First-principles data

According to PBEsol, SrPt3Zn2 in P6/mmm has a lowest optical phonon at the zone centre (negative if imaginary) of 53.35 cm⁻¹, a resistivity from phonons at 300 K (in the basal plane) of 21.51 μΩ cm, a resistivity from phonons at 300 K (along c) of 4.761 μΩ cm, an electron-phonon coupling constant λ of 0.267 and an electrons' mean free path at 300 K of 13.64 nm. At the PBEsol level, monoclinic ZnGeAsSb in Cc, #9 shows a lowest optical phonon at the zone centre (negative if imaginary) of 54.85 cm⁻¹. According to HSE06, orthorhombic TaNbRu₃ in Cmcm, #63 has a lowest optical phonon at the zone centre (negative if imaginary) of 75.71 cm⁻¹. According to PET-OMat-S (machine-learned potential), tetragonal V₃Ni₂ in I4/mmm, #139 (-1% [001] uniaxial strain) has a lowest optical phonon at the zone centre (negative if imaginary) of 111.6 cm⁻¹. According to PBEsol, tetragonal CuGa₃As₂Se₂ in P4̄m2, #115 (under an applied pressure of 4.5 GPa) (remark: doubtful: differences from other cells or methods may come from unequal k-meshes, smearings or other settings) has a lowest optical phonon at the zone centre (negative if imaginary) of 44.40 cm⁻¹. According to PBEsol, tetragonal Nb₁₀CrRe in I4/mmm, #139 has a lowest optical phonon at the zone centre (negative if imaginary) of 71.58 cm⁻¹. At the r²SCAN+D3(BJ) level, tetragonal SrCaHf₂N₄ in P4mm, #99 (+1.6% biaxial strain in (001), no Poisson relaxation) shows a lowest optical phonon at the zone centre (negative if imaginary) of -77.54 cm⁻¹, a mean electronic relative permittivity of 6.007, a long-wavelength refractive index (mean over directions) of 2.451 and a birefringence (extraordinary less ordinary index) of 0.031. At the PBEsol level, In3Al2Sb2As3 in R3m (-1% uniaxial strain along [1-100]) shows a lowest optical phonon at the zone centre (negative if imaginary) of 27.83 cm⁻¹. At the HSE06+D3(BJ) level, orthorhombic TeSe₃O₈ in Ama2, #40 (-1% [010] uniaxial strain) shows a lowest optical phonon at the zone centre (negative if imaginary) of 27.85 cm⁻¹. According to SevenNet-0 (machine-learned potential), monoclinic MgOF in C2/m, #12 has a lowest optical phonon at the zone centre (negative if imaginary) of 169.3 cm⁻¹. At the LDA level, SrPbCl4 in P4/mmm shows a lowest optical phonon at the zone centre (negative if imaginary) of 55.51 cm⁻¹, a mean electronic relative permittivity of 3.997, a long-wavelength refractive index (mean over directions) of 1.999 and a birefringence (extraordinary less ordinary index) of -0.031. According to r²SCAN, orthorhombic Ga₃AlPAs₃ in Pmm2, #25 (+0.75% [010] uniaxial strain) has a lowest optical phonon at the zone centre (negative if imaginary) of 73.26 cm⁻¹, a mean electronic relative permittivity of 10.16 and a long-wavelength refractive index (mean over directions) of 3.188.